DFT results

Formula	Space group	Method	Unit cell volume [Å³]	Number of atoms in the cell
LiCu3	Pm-3m	PBEsol	45.75	4